DFT results

When TiMnNiAl in F4̄3m, cubic is calculated with PET-OMat-S (machine-learned potential), the lowest optical phonon at the zone centre (negative if imaginary) is 243.4 cm⁻¹.
When Mg₂HfO₄ in C2/m, monoclinic (-0.75% (100) biaxial strain) is calculated with r²SCAN+D3(BJ), the mean electronic relative permittivity is 3.201 and the long-wavelength refractive index (mean over directions) is 1.789.
We ran HSE06 on BaLa₃Ti₄O₁₂ in P1, triclinic and found that its theoretical band gap is 1.41 eV.
When BaAg₂Sn₂ in I4/mmm, tetragonal is calculated with r2SCAN, the electrons per atom (filled shells, Ba 5p) is 6.0, the band centre from the Fermi level (filled shells, Ba 5p) is -13.73 eV, the electrons per atom (filled shells, Ag 4d) is 9.8, the band centre from the Fermi level (filled shells, Ag 4d) is -4.94 eV, the electrons per atom (filled shells, Sn 5s) is 1.7 and the band centre from the Fermi level (filled shells, Sn 5s) is -7.00 eV.
When KSrIrWO₆ in F4̄3m, cubic is calculated with r²SCAN+U (remark: without LO-TO splitting), the highest zone-center phonon is 870 cm⁻¹.
We ran r²SCAN and r²SCAN+rVV10 on GaSiAsSe in P3m1, trigonal (remark: signs depend on the cell's orientation) and found that its ions' part of the Pockels coefficient (r51) is -0.24 pm/V, its ions' part of the Pockels coefficient (r13) is -0.12 pm/V, its ions' part of the Pockels coefficient (r22) is 0.08 pm/V and its ions' part of the Pockels coefficient (r33) is -0.59 pm/V.
We ran r²SCAN+U on MgV₂O₄ in Cm, monoclinic and found that its rms displacement at 298 K (Mg, a) is 0.073 Å, its rms displacement at 298 K (Mg, b) is 0.073 Å, its rms displacement at 298 K (Mg, c) is 0.068 Å, its rms displacement at 298 K (V, a) is 0.063 Å, its rms displacement at 298 K (V, b) is 0.064 Å and its rms displacement at 298 K (V, c) is 0.063 Å.
We ran r2SCAN on Sc₂Pd₂Al₃ in C2/m, monoclinic and found that its nearest neighbours (Pd–Al) is 2.52 Å and its nearest neighbours (Sc–Pd) is 2.75 Å.
We ran r²SCAN+rVV10 on C₁₅H₈F₅NO₃ in P2₁, monoclinic and found that its energy above hull is 396 meV/atom, its cohesive energy is 5.17 eV/atom and its density is 1.73 g/cm³.
When Tl2NbSCl5 in I4mm is calculated with rMS-RPBEl (remark: doubtful: it relaxed to a cell whose proportions differ from the given one's by over 8%), the formation energy is -1.03 eV per atom.
When a missing Ca atom (v_Ca) in carlfriesite (CaTe₃O₈) (under the most favorable growth conditions for the defect) is calculated with r²SCAN with HSE06 band edges (remark: further charges may be stable), the formation energy with Fermi level in mid gap is 2.06 eV.
When YZn2FeTi2(PO4)6 in R3 is calculated with r²SCAN+U, the density is 3.48 g/cm³ and the energy above competing phases is 57 meV/atom.
We ran r2SCAN on Y₂CoB₁₀ in Pbam, orthorhombic and found that its colour CIELAB (L*) is 68, its colour CIELAB (a*) is 1 and its colour CIELAB (C*) is 1.
We ran LDA on K2NiF4-type Ba₂ZrO₄ (shear strain of +3% between the [001] and [100] directions) (remark: doubtful) and found that its electron effective mass is 0.50 electron masses.
When VSnSb in Fddd, orthorhombic is calculated with r2SCAN, the states at the Fermi level is 0.43 per eV per atom.
We ran r²SCAN+U on Bi₂NiPtO₆ in R3, rhombohedral and found that its magnetic moment is 0.00 μB per atom.